First-principles data

* Sr6IrZn2 (P21/c, no. 14): DFT (r2SCAN) volume of the conventional unit cell (Z = 2) 703.4 Å³
* Cs2SnGeF2Br4 (Pm, no. 6): vdW-DF2 volume of the conventional unit cell 336.0 Å³, number of formula units Z 1, volume per atom 33.60 Å³
* SrSb3 (C2/m, no. 12): hybrid DFT (HSE06) volume of the conventional unit cell (16 atoms) 540.2 Å³
* W2ReSi6 (Fmmm): DFT (r2SCAN) volume of the conventional unit cell 478.1 Å³, number of atoms in the cell 36
* Sc3CrO6 (R-3, no. 148): HSE06+D3 volume of the conventional unit cell (hexagonal axes) 663.6 Å³, number of formula units Z 6, volume per atom 11.06 Å³
* HfRhCuZn (I-4m2, no. 119): DFT (r2SCAN) volume of the conventional unit cell 118.6 Å³, number of atoms in the cell 8
* W2Se3S (Cm, no. 8): DFT (r2SCAN) volume of the conventional unit cell 509.8 Å³, number of formula units Z 4
* Mg2MnN2 (C2/m): DFT (r2SCAN) volume of the conventional unit cell 236.6 Å³, number of atoms in the cell 20
* D019 MoIr3: DFT (r2SCAN) volume of the conventional unit cell (Z = 2) 115.1 Å³
* PbSiP2 (R3m): rVV10 volume of the conventional unit cell (hexagonal axes, 12 atoms) 320.6 Å³
* Mg3Hg4Se2Te5 (R3m, no. 160): DFT-PBEsol volume of the conventional unit cell (hexagonal axes) 1344 Å³, number of formula units Z 3
* lanthanum dioxymonocyanamide (Fmmm, no. 69): DFT (r2SCAN) volume of the conventional unit cell 448.3 Å³, number of formula units Z 4
* Ca4BiSe2I (I4/mmm, no. 139): PET-OMat-S (machine-learned potential) volume of the conventional unit cell 491.9 Å³, number of atoms in the cell 16
* LaAlSe3 (R-3c, no. 167): PET-MAD-S 1.6 (machine-learned potential) volume of the conventional unit cell (hexagonal axes, 30 atoms) 715.9 Å³
* KAgZnF6 (R-3m, no. 166): DFT (r2SCAN) volume of the conventional unit cell (hexagonal axes, Z = 6) 807.8 Å³
* Al6P2As3Sb (Pmm2, no. 25): DFT-PBEsol volume of the conventional unit cell 275.2 Å³, number of formula units Z 1
* LiNO3 (R-3c): CHGNet 0.3.0+D3(BJ) (machine-learned potential) volume of the conventional unit cell (hexagonal axes, 30 atoms) 290.4 Å³, volume per atom 9.680 Å³
* Ge5Si (P3m1, no. 156): rSCAN volume of the conventional unit cell 134.2 Å³, number of atoms in the cell 6
* La3Cu2Zn (P4/mmm, no. 123): DFT (r2SCAN) volume of the conventional unit cell (6 atoms) 150.0 Å³
* Ba2TiSnO6 (P4/mmm): PET-OMAD-S+D3(BJ) (machine-learned potential) volume of the conventional unit cell (Z = 1) 130.3 Å³, volume per atom 13.03 Å³
* MnNi7 (Im-3m, no. 229): hybrid DFT (HSE06) (remark: doubtful) volume of the conventional unit cell 188.4 Å³, number of formula units Z 2
* Zr2B2S (R-3m): DFT-PBEsol volume of the conventional unit cell (hexagonal axes) 193.2 Å³, number of atoms in the cell 15, volume per atom 12.88 Å³
* MgCd2HgTe4 (P-42m): hybrid DFT (HSE06) volume of the conventional unit cell (8 atoms) 279.5 Å³
* B2 GaRu: DFT-PBEsol volume of the conventional unit cell 26.74 Å³, number of formula units Z 1, volume per atom 13.37 Å³
* MgSc3N (Pm-3m, no. 221): PET-OMAD-S (machine-learned potential) volume of the conventional unit cell 88.49 Å³, number of atoms in the cell 5
* ScYN2 (C2, no. 5): PET-OMAD-S (machine-learned potential) volume of the conventional unit cell 305.9 Å³, number of atoms in the cell 24
* Mg2TeSe (R3m, no. 160): HSEsol volume of the conventional unit cell (hexagonal axes) 351.6 Å³, number of formula units Z 3, volume per atom 29.30 Å³
* ZnBeS2 (Pmc21, no. 26): DFT (r2SCAN) volume of the conventional unit cell 135.1 Å³, number of formula units Z 2
* HfZr3Si4Se2S2 (I4mm, no. 107): DFT-PBEsol volume of the conventional unit cell 413.7 Å³, number of formula units Z 2
* LaTe (Pm-3m): DFT (LDA) volume of the conventional unit cell 58.09 Å³, number of atoms in the cell 2
* ordered PbSe0.25S0.75 (Pm-3m, no. 221): PET-MAD-S 1.6 (machine-learned potential) volume of the conventional unit cell 219.7 Å³, number of atoms in the cell 8
* TiV2WO10 (Pmn21, no. 31): DFT-PBE volume of the conventional unit cell (28 atoms) 449.6 Å³